{"compound": "Ba₆Rh₂Cu intermetallic", "space_group": "C2/m, No. 12", "method": "r²SCAN+rVV10", "electrons outside the atoms per formula unit": 0.02}